Simulation summary

* tetragonal SrIn (I4/mmm, No. 139): DFT (r2SCAN) reflectance (450 nm) 54 %, reflectance (550 nm) 59 %, reflectance (633 nm) 60 %, reflectance (650 nm) 59 %